DFT results

GGA-PBEsol predicts that InAlSb2 (F-43m, #216) has a unit-cell volume of 2040 Å³ and a number of formula units Z of 16.
r²SCAN gives LaSnO (P4/nmm, #129) a unit-cell volume (6 atoms) of 140.7 Å³ and a volume per atom of 23.45 Å³.
r²SCAN gives carbon (P43212, #96) a unit-cell volume of 67.47 Å³ and a number of atoms in the cell of 12.
PET-OMat-S (machine-learned potential) gives GeSi2 (P3m1, #156) a unit-cell volume (6 atoms) of 128.4 Å³.